Computed values

Crystal & Space group & System & Method & Remark & net magnetic moment μ [μB/atom] \\
\hline
Ba2Ti2F11 & #154 & - & r²SCAN+U & - & 0.07 \\
Co2Ni7Pt2 & #12 & - & r²SCAN & - & 0.89 \\
GdAg2InO4 & #164 & - & r²SCAN & - & 0.00 \\
MnS2 & #186 & spins up-up-down-down & r²SCAN+rVV10 & - & 0.00 \\
Ba2MnAl2O6 & R-3m & - & OFR2 & - & 0.45 \\
CrAuTe4 & #10 & - & PBEsol & not the ground state & 0.46 \\
FeZn4 & #87 & - & r²SCAN & - & 0.00 \\
Pd5AlTe2 & #139 & - & r²SCAN & - & 0.00 \\